Computed values

Compound & Symmetry & Theory & Remark & Pugh's ratio B/G & Longitudinal elastic wave velocity (v_l) [km s⁻¹] & Shear-wave speed c_s [km s⁻¹] & Debye-averaged speed of sound [km s⁻¹] & Debye temperature θ_D [K] & Lower limit of lattice thermal conductivity [W/(m·K)] \\
\hline
Ba₄TiNb₃O₁₂ & Im3̄m, no. 229 & r2SCAN+U & metallic, and in good metals electrons carry most of the heat & 1.75 & 7.00 & 3.98 & 4.43 & 553 & 1.5 \\
Sr6CuSb2 & P-62m & r2SCAN+rVV10 & metallic, and in good metals electrons carry most of the heat & 1.59 & 3.53 & 2.06 & 2.29 & 206 & 0.39 \\